Computed values

A S vacancy defect (VS) in ordered MgTe0.25Se0.5S0.25 (P-4m2, tetragonal) was studied in r²SCAN+rVV10 with HSE06 band edges, where its number of unpaired electrons in the +2 charge state equals 0.00, its number of unpaired electrons in the +1 charge state equals 1 and its number of unpaired electrons in the 0 charge state equals 0.00.
Zr2Co2NiPd (C2/m, monoclinic) was studied in DFT (PBEsol), where its volume per atom equals 14.2 A^3/atom.
Pb3HgSe4 (P1, triclinic) was studied in DFT (PBEsol) (remark: doubtful: the gap is so narrow that the bands may be inverted), where its average electron effective mass equals 0.23 mₑ.
Ti6Mo2Zn (C2/m, monoclinic) was studied in r2SCAN meta-GGA, where its spontaneous magnetization equals 0.26 T and its spin polarization P at the Fermi energy equals -6 %.
Within r²SCAN+rVV10 with HSE06 band edges, a rhombohedral MgCN2(01-12)/orthorhombic Ag2BaSnS4(001) heterostructure is found to have a VBO (film relative to the substrate) of -1.00 eV and a CBO (film relative to the substrate) of 2.70 eV.
BaNi12P6 (R-3m) was studied in r2SCAN meta-GGA, where its formation energy from the elements equals -0.56 eV atom⁻¹.
Within r2SCAN meta-GGA, AuZn5 (P-62m, hexagonal) (pressurized to 7.5 GPa) (remark: without LO-TO splitting) is found to have a top zone-centre optical mode of 233 1/cm.
Within r2SCAN meta-GGA, La2ScRhPd2Sn3 (Amm2, orthorhombic) is found to have a Sc quadrupolar coupling magnitude of 3.95 MHz, a highest pure quadrupole resonance frequency of scandium of 0.844 MHz, a principal EFG component Vzz at the Rh site of -2.74 ×10²¹ V/m², a rhodium electric field gradient (EFG) asymmetry parameter of 0.77, a principal EFG component Vzz at the Pd site of 16.9 ×10²¹ V/m² and a palladium electric field gradient (EFG) asymmetry parameter of 0.14.
Within MACE-MPA-0+D3(BJ) (machine-learned potential), ordered MgAl1.5Ga0.5O4 (R-3m, rhombohedral) is found to have a volume per atom of 9.8 A^3/atom.
In3WO7 (P1, triclinic) was studied in r²SCAN+U, where its NN W–O separation equals 1.86 Å and its NN In–O separation equals 2.10 Å.
Zr2Co2Ge2C (C2/m, monoclinic) was studied in r2SCAN meta-GGA, where its logarithmic derivative of the magnetic moment with respect to volume equals 2.08 and its inverse volume compressibility equals 166 GPa.
Within r²SCAN+rVV10, C8H9ClO2 (Pnma, orthorhombic) is found to have a Cl quadrupolar coupling magnitude of 68.2 MHz and a highest pure quadrupole resonance frequency of chlorine of 34.1 MHz.